First-principles data

| formula | space group | system | functional | remark | result |
|---|---|---|---|---|---|
| (001) tetragonal TiTaMoGa surface | P4mm, tetragonal | Ga-terminated, with Ta beneath | r2SCAN | - | E$_{vac}$ − E$_{F}$ 4.15 eV |
| tetragonal Nb$_{3}$Au$_{2}$ | I4/mmm, tetragonal | - | PBEsol | - | incompressibility 196 GPa |
| trigonal MgTiTeO$_{6}$ | P$\bar{3}$1c, trigonal | conduction electrons | r2SCAN + SOC | - | 600 K Seebeck coefficient when doped to 1e+18 carriers per cubic centimeter -642 uV/K; 600 K Seebeck coefficient when doped to 1e+19 carriers per cubic centimeter -444 uV/K; 600 K Seebeck coefficient when doped to 1e+20 carriers per cubic centimeter -254 uV/K; 600 K Seebeck coefficient when doped to 1e+21 carriers per cubic centimeter -108 uV/K |
| orthorhombic Li$_{3}$GaSiO$_{5}$ | Pna2$_{1}$, orthorhombic | at 300 K | r2SCAN | - | lattice thermal conductivity along the a axis within a single 100 nm grain 6.4 W m-1 K-1; grain-interior phonon thermal conductivity parallel to b at 100 nm grain size 4.1 W m-1 K-1; grain-interior phonon thermal conductivity parallel to c at 100 nm grain size 8.8 W m-1 K-1 |
| trigonal K$_{3}$InNb$_{2}$O$_{8}$ | P$\bar{3}$m1, trigonal | - | AM05 | doubtful: it includes the strain energy of another functional's geometry | ΔH$_{f}$ -2.28 eV/atom |
| rhombohedral YSc$_{2}$AlN$_{4}$ | R$\bar{3}$m, rhombohedral | - | PBEsol | - | lowest Γ-point phonon frequency excluding acoustic modes (imaginary reported as negative) 138.5 cm⁻¹ |
| (31$\bar{2}$) monoclinic NiV$_{4}$S$_{8}$ surface | C2/m, monoclinic | terminated by a half-occupied layer of S, with S and V beneath | r2SCAN | - | E$_{vac}$ − E$_{F}$ 5.45 eV |
| Cs4KNaSb2 | P-6m2 | - | r2SCAN+rVV10 | - | electron occupation of the 5p subshell per cesium atom 6.0; centre of gravity of the occupied Cs 5p states with respect to the top of the valence band -9.78 eV; electron occupation of the 3p subshell per potassium atom 6.0; centre of gravity of the occupied K 3p states with respect to the top of the valence band -14.71 eV; electron occupation of the 5s subshell per antimony atom 1.8; centre of gravity of the occupied Sb 5s states with respect to the top of the valence band -7.25 eV |
| Ga4Sb3As | P-43m | electrons | HSE06 + SOC | - | maximum power factor divided by relaxation time at 600 K with a Seebeck coefficient magnitude of at least 100 μV/K 4.4 ×10¹⁰ W/(m K² s); maximum power factor divided by relaxation time at 900 K with a Seebeck coefficient magnitude of at least 100 μV/K 11 ×10¹⁰ W/(m K² s) |
| rhombohedral YPu$_{3}$O$_{8}$ | R$\bar{3}$m, rhombohedral | - | r2SCAN+U | - | total spin magnetic moment with spin-orbit coupling 10.57 μB per formula unit |
| orthorhombic Ti$_{5}$Mo$_{3}$ | Pmm2, orthorhombic | - | r2SCAN | - | free-carrier plasma energy without interband screening 4.47 eV; lowest of the three principal unscreened plasma energies 3.44 eV; first (lowest) plasmon energy 11.22 eV; localized surface plasmon resonance quality factor −ε$_{1}$/ε$_{2}$ at 633 nm 0.04; solar absorptance α$_{s}$ (opaque) 37 %; daylight transmittance of a 10 nm film 19 % |
| S_Si substitutional impurity at the MoSi$_{2}$(110)∥Si(001) interface | - | 0.56×10¹⁴ per cm² | r2SCAN | an idealized interface; this method failed its lab check | impurity energy at the interface relative to the Si interior -2.53 eV; bulk-to-interface segregation energy ΔE$_{seg}$ (MoSi$_{2}$ bulk reference) -2.61 eV; change in electron barrier height upon doping -0.11 eV |
| triclinic BaAg$_{2}$GeTeS$_{3}$ | P1, triclinic | - | HSE06 | - | calculated band gap 1.31 eV |
| cubic CeO$_{2}$ | - | p-type transport | HSE06 + SOC | - | 600 K Seebeck coefficient when doped to 1e+18 carriers per cubic centimeter 846 uV/K; 600 K Seebeck coefficient when doped to 1e+19 carriers per cubic centimeter 648 uV/K; 600 K Seebeck coefficient when doped to 1e+20 carriers per cubic centimeter 450 uV/K; 600 K Seebeck coefficient when doped to 1e+21 carriers per cubic centimeter 256 uV/K |
| (20$\bar{1}$) monoclinic NaGdAu$_{14}$Se$_{16}$ surface | C2/m, monoclinic | - | r2SCAN+rVV10 | may be polar | surface energy γ 0.62 J m⁻² |
| orthorhombic BaMgSe$_{2}$ | Cmcm, orthorhombic | p-type transport | HSE06 + SOC | - | 900 K Seebeck coefficient when doped to 1e+18 carriers per cubic centimeter 675 uV/K; 900 K Seebeck coefficient when doped to 1e+19 carriers per cubic centimeter 478 uV/K; 900 K Seebeck coefficient when doped to 1e+20 carriers per cubic centimeter 285 uV/K; 900 K Seebeck coefficient when doped to 1e+21 carriers per cubic centimeter 124 uV/K |
| triclinic C$_{26}$H$_{26}$Br$_{2}$CuN$_{6}$O$_{2}$S$_{2}$ | P$\bar{1}$, triclinic | - | r2SCAN+rVV10 | - | average Bader volume of N 12.6 Å3; average Bader volume of H 5.8 Å3; average Bader volume of Cu 10.1 Å3; average Bader volume of C 9.8 Å3; average Bader volume of O 15.1 Å3; average Bader volume of S 25.7 Å3 |
| monoclinic Ba$_{3}$As$_{14}$ | P2$_{1}$/c, monoclinic | substitutional N impurity at the As site, site 4e at 0.39 0.56 0.82, in the growth that favours it most | r2SCAN+rVV10 with HSE06 band edges | further charges may be stable | midgap formation energy 1.79 eV |
| tetragonal Pb$_{4}$ZrTi$_{3}$O$_{12}$ | I4mm, tetragonal | substitutional Cr impurity at the Zr site, in the growth that favours it most | r2SCAN with HSE06 band edges | - | formation energy (charge +2, Fermi level at VBM) -0.92 eV; formation energy (charge +1, Fermi level at VBM) -0.56 eV; formation energy (charge 0, Fermi level at VBM) 0.38 eV; formation energy (charge -1, Fermi level at VBM) 1.56 eV |
| tetragonal Y$_{2}$Ni$_{4}$AsP$_{3}$ | P$\bar{4}$m2, tetragonal | - | r2SCAN | metallic, and in good metals electrons carry most of the heat | ratio of bulk to shear moduli (K/G) 2.35; longitudinal sound velocity v$_{L}$ 5.96 km/s; transverse wave speed c$_{T}$ 3.11 km/s; mean sound velocity v$_{m}$ 3.48 km/s; θ$_{D}$ 424 K; amorphous limit of the lattice thermal conductivity 1.1 W m-1 K-1 |
| GeH3Cl | Cmc21 | - | HSE06+BSE | - | binding energy of the lowest zero-momentum exciton 1.546 eV; E$_{opt}$ (first bright exciton) 4.730 eV; RI at 589 nm (incl. excitons) 1.786 |
| Hf3NbCu4 | P4/mmm | - | LDA | doubtful | maximum spin magnetic moment on a single atom 0.000 Bohr magnetons |
| monoclinic Rb$_{2}$AgSbS$_{4}$ | P2$_{1}$/c, monoclinic | - | r2SCAN+rVV10 | - | elastic constant C$_{44}$ 11.2 GPa; elastic constant C$_{55}$ 12.6 GPa; elastic constant C$_{66}$ 12.1 GPa; elastic constant C$_{15}$ -2.9 GPa; elastic constant C$_{25}$ 1.8 GPa; elastic constant C$_{35}$ 7.9 GPa |
| rhombohedral Li$_{4}$SrSb$_{2}$ | R$\bar{3}$m, rhombohedral | - | HSE06 | - | calculated band gap 1.18 eV |
| orthorhombic BaYAgSe$_{3}$ | Cmcm, orthorhombic | substitutional La impurity at the Ba site, in the growth that favours it most | r2SCAN+rVV10 with HSE06 band edges | - | midgap formation energy 0.68 eV |
| orthorhombic SrCa$_{2}$WN$_{4}$ | Pmn2$_{1}$, orthorhombic | - | r2SCAN | signs depend on the cell's orientation | ionic contribution to the clamped EO tensor element r$_{33}$ 2.00 pm/V; ionic contribution to the clamped EO tensor element r$_{13}$ -1.01 pm/V; ionic contribution to the clamped EO tensor element r$_{23}$ -0.88 pm/V; ionic contribution to the clamped EO tensor element r$_{51}$ -0.35 pm/V; ionic contribution to the clamped EO tensor element r$_{42}$ -0.12 pm/V |
| rhombohedral RbSn$_{2}$(PO$_{4}$)$_{3}$ | R$\bar{3}$, rhombohedral | substitutional F impurity at the O site, site 18f at 0.03 0.83 0.1, in the growth that favours it most | r2SCAN with HSE06 band edges | - | formation energy (charge +1, Fermi level at VBM) -2.63 eV; formation energy (charge 0, Fermi level at VBM) 1.90 eV; formation energy (charge -1, Fermi level at VBM) 6.44 eV |
| Tl3AgMn2Cl8 | P-3m1 | - | r2SCAN+U+rVV10 shifted to the HSE06 gap | - | refractive index for 589 nm light polarised normal to the c axis 1.90; refractive index n$_{c}$ at 589 nm 2.02 |
| Al2Si2O7 | C2/m | interstitial H | DD-RSH-CAM | The perfect crystal gains by a distortion that a defect or a carrier set off in another calculation, so it is probably unstable at 0 K, and these numbers are for the undistorted form | (+1/-1) CTL above the VBM 6.65 eV; (+1/-1) CTL below the CBM 2.87 eV |
| Ga3Mg2Tc | R-3m, #166 | - | r2SCAN | - | bare plasma frequency ω$_{pl}$ 4.08 eV; Fermi-surface rms average of v$_{F}$ 5.63 ×10⁵ m/s; ρλ 18.5 ×10⁻¹⁶ Ω m²; smallest principal plasma frequency 3.79 eV; maximum plasma frequency 4.62 eV; figure of merit ρλ along the optimal transport axis 13.1 ×10⁻¹⁶ Ω m² |
| tetragonal BNH$_{2}$ | P4$_{3}$2$_{1}$2, tetragonal | - | LDA | - | direction-averaged hole mass m$_{h}$ (harmonic mean) 6.179 m_e |
| triclinic InTe$_{2}$ | P1, triclinic | - | r2SCAN+rVV10 | - | atomic volume 35.6 Å^3/atom |